Simulation summary

Compound & Symmetry & Functional & Unit cell volume [Å³] & Number of formula units Z \\
\hline
Al2Se2S & P1 & DFT (r2SCAN) & 241.9 & 2 \\